r2SCAN+rVV10 gives C₁₁H₉AuCl₃N (space group P1̄, #2) a number of 2p electrons per nitrogen atom in filled states of 3.5, a VBM-referenced center of mass of the occupied N 2p partial DOS of -5.69 eV, a number of 1s electrons per hydrogen atom in filled states of 0.7, a VBM-referenced center of mass of the occupied H 1s partial DOS of -5.42 eV, a number of 5d electrons per gold atom in filled states of 9.0 and a VBM-referenced center of mass of the occupied Au 5d partial DOS of -4.12 eV.
DFT-r2SCAN gives the indium scandium oxide InSc₃O₆ (space group Cm, #8) an effective mass of electrons of 0.70 m0.